DFT results

Task: estimate the AM05 result for Cu3As (Pm-3m).
Answer: unit-cell volume (Z = 1) 92.46 Å³